[r2SCAN with HSE06 band edges] Si(CN2)2 (Pn-3m), Vac(N), in equilibrium with the phases into which the crystal would decompose (remark: The perfect crystal gains by a distortion that a defect or a carrier set off in another calculation, so it is probably unstable at 0 K, and these numbers are for the undistorted form; From another starting structure this defect rearranged the whole cell, so a lower form exists, its energies are upper limits, and its levels may be wrong): formation energy with the Fermi level at midgap = 2.76 eV
[r2SCAN+rVV10 with HSE06 band edges] Ag2CdSnTe2Se2 (Fmm2), Se vacancy, in the growth that favours it most (remark: further charges may be stable): formation energy with the Fermi level at midgap = 1.58 eV